DFT results

r2SCAN run on monoclinic Na3LiNiRuO6 [C2, no. 5] finished: Néel temperature = 101 K, T_MFA = 200 K, bandwidth of spin-wave excitations = 98 meV, largest spin-wave velocity = 13 km s⁻¹, lowest spin-wave speed c_min = 4.6 km s⁻¹
r2SCAN+U run on monoclinic LiMnP2O7 [C2, no. 5] finished: Néel temperature = 18 K, T_MFA = 25 K, Curie–Weiss temperature = 14 K, bandwidth of spin-wave excitations = 5.9 meV, largest spin-wave velocity = 1.1 km s⁻¹, lowest spin-wave speed c_min = 0.31 km s⁻¹
r2SCAN run on V2MoAu [P4/nmm] finished: Néel temperature = 143 K, T_MFA = 187 K, bandwidth of spin-wave excitations = 231 meV
r2SCAN run on triclinic LaPdF6 [P-1, no. 2] finished: Néel temperature = 7.0 K, T_MFA = 16 K, Curie–Weiss temperature = -17 K
r2SCAN+rVV10 run on orthorhombic KGd2CuSe4 [Cmcm, no. 63] finished: Néel temperature = 8.9 K, T_MFA = 14 K, Curie–Weiss temperature = -18 K, bandwidth of spin-wave excitations = 1.2 meV, largest spin-wave velocity = 0.58 km s⁻¹, lowest spin-wave speed c_min = 0.24 km s⁻¹
r2SCAN+U run on orthorhombic Ba2FeMoO6 [Immm, no. 71] finished: Néel temperature = 15 K, T_MFA = 27 K, Curie–Weiss temperature = -34 K
r2SCAN run on Cu3(TeO3)2Br2 [C2/m] finished: Néel temperature = 77 K, T_MFA = 228 K, Curie–Weiss temperature = -195 K, largest spin-wave velocity = 28 km s⁻¹, lowest spin-wave speed c_min = 5.1 km s⁻¹
r2SCAN run on hexagonal Hf3Co2NiGa3 [P-62m, no. 189] finished: Néel temperature = 274 K, T_MFA = 405 K
r2SCAN+U run on orthorhombic FeHfF6 [Immm, no. 71] finished: Néel temperature = 1.8 K, T_MFA = 3.8 K, Curie–Weiss temperature = -4.0 K, bandwidth of spin-wave excitations = 0.53 meV
r2SCAN+U run on triclinic MgNb4VO12 [P1, no. 1] finished: Néel temperature = 8.2 K, T_MFA = 29 K, Curie–Weiss temperature = -25 K, bandwidth of spin-wave excitations = 5.3 meV, largest spin-wave velocity = 4.0 km s⁻¹, lowest spin-wave speed c_min = 0.58 km s⁻¹
r2SCAN+U run on Cu2Mg(PO4)2 [P1] finished: Néel temperature = 11 K, T_MFA = 21 K, Curie–Weiss temperature = -13 K, bandwidth of spin-wave excitations = 14 meV, largest spin-wave velocity = 4.0 km s⁻¹, lowest spin-wave speed c_min = 0.93 km s⁻¹
r2SCAN+U run on tetragonal K2FeF4 [I4/mmm, no. 139] finished: Néel temperature = 45 K, T_MFA = 109 K, Curie–Weiss temperature = -112 K, bandwidth of spin-wave excitations = 14 meV, largest spin-wave velocity = 6.3 km s⁻¹ [experiment: Néel temperature 63 K (neutron diffraction)]